DFT results

According to r2SCAN+rVV10, a-Nb₀.₆₂Bi₀.₃₈O₂.₁₂ (remark: a learned potential made the glass) has a harmonic phonon specific heat at 500 K of 0.409 J g⁻¹ K⁻¹ and a harmonic phonon specific heat at 600 K of 0.421 J g⁻¹ K⁻¹.
According to r2SCAN+rVV10, a-Hf₀.₅₄Ti₀.₂₂Ta₀.₁₃Zr₀.₁₁O₂.₀₆₅ (remark: a learned potential made the glass) has a harmonic phonon specific heat at 500 K of 0.390 J g⁻¹ K⁻¹ and a harmonic phonon specific heat at 600 K of 0.404 J g⁻¹ K⁻¹.